DFT results

Compound	Symmetry	System	Functional	Remark	Result
a-Ti9.7Te23.7O66.7	-	-	r²SCAN+rVV10	a learned potential made the glass	harmonic phonon specific heat at 100 K 0.192 J/g·K; harmonic phonon specific heat at 150 K 0.276 J/g·K; harmonic phonon specific heat at 200 K 0.339 J/g·K; harmonic phonon specific heat at 250 K 0.386 J/g·K; harmonic phonon specific heat at 300 K 0.421 J/g·K; harmonic phonon specific heat at 400 K 0.466 J/g·K
Y2CuZn	P4/mmm	-	DFT-r2SCAN	-	Y 4d projected DOS at the Fermi level (states/eV per Y atom) 0.83; Cu 3d projected DOS at the Fermi level (states/eV per Cu atom) 0.091; Zn 3d projected DOS at the Fermi level (states/eV per Zn atom) 0.013
FeSi2	P4/mmm	-0.8% biaxial strain in the (001) plane	MS2	-	average DOS within approximately ±0.2 eV of the Fermi level 0.373 states/eV per atom; average Fermi velocity 2.768 10⁵ m/s; total energy per atom referenced to zero strain 2.133 meV/atom; average in-plane normal stress (+ tensile, − compressive) -3.541 GPa
CdFe2AsO4	C2/c	-	r²SCAN+U	-	cell volume per atom 12.0 Å3/atom
FeInTeO6	P4_2nm	-	r²SCAN+U	-	m_e* 1.60 m₀
antifluorite magnesium germanide	Fm-3m	hole-type charge carriers	HSE06 with spin–orbit coupling	-	peak thermoelectric power factor per relaxation time at 300 K 15 ×10¹⁰ W/(m K² s); peak thermoelectric power factor per relaxation time at 600 K 46 ×10¹⁰ W/(m K² s); peak thermoelectric power factor per relaxation time at 900 K 87 ×10¹⁰ W/(m K² s)
Ti3Fe2Rh3Sn3	P3m1	-	DFT-PBEsol	-	total magnetic moment per atom 0.00 μ_B/atom
Rb2SiS3	C2/m	Sn on the Si site, 1 in 6	DFT-HSE06	-	unit-cell parameter a 13.63 Å; b-axis lattice constant 6.947 Å; lattice parameter c 9.817 Å; ⟨d⟩ from the doped site to its 4 NNs 2.390 Å; relative change in mean atomic volume 2.124 %